Simulation summary

wilkmanite (trinickel tetraselenide) (C2/m, monoclinic) was studied in G₀W₀@r²SCAN, where its inelastic mean free path of electrons at 5 eV by G0W0 equals 2.2 nm, its lifetime of holes at 2 eV by G0W0 equals 4.6 fs and its inelastic mean free path of holes at 2 eV by G0W0 equals 0.5 nm.